DFT results

With r2SCAN+U, we obtain for KMnPO3F3 (P2_1/c) (for T = 300 K) a median free path ℓ of the phonons that carry heat of 7.5 nm, a thermal-conductivity-weighted median phonon group velocity of 2.4 km s⁻¹ and a thermal-conductivity-weighted median phonon lifetime of 2.8 ps. With DFT-r2SCAN, we obtain for ordered NiGe0.25Si0.75 (P2_1/m) (for T = 600 K) a median free path ℓ of the phonons that carry heat of 18 nm, a thermal-conductivity-weighted median phonon group velocity of 3.6 km s⁻¹ and a thermal-conductivity-weighted median phonon lifetime of 4.2 ps. Calculations on SrCa5S6 (C2/m) (for T = 300 K) with DFT-r2SCAN yield a median free path ℓ of the phonons that carry heat of 41 nm, a thermal-conductivity-weighted median phonon group velocity of 3.3 km s⁻¹ and a thermal-conductivity-weighted median phonon lifetime of 12 ps. With DFT-r2SCAN, we obtain for lanthanum yttriate (P2_1/m) (for T = 300 K) a median free path ℓ of the phonons that carry heat of 54 nm, a thermal-conductivity-weighted median phonon group velocity of 2.9 km s⁻¹ and a thermal-conductivity-weighted median phonon lifetime of 18 ps.